Compound	Space group	Functional	Result
Fe5Co	Cmmm, No. 65	r²SCAN	cell volume V 138.1 Å³; number of atoms in the cell 12; volume per atom 11.51 Å³
PdAg3	P-6m2	GGA-PBEsol	cell volume V (4 atoms) 64.20 Å³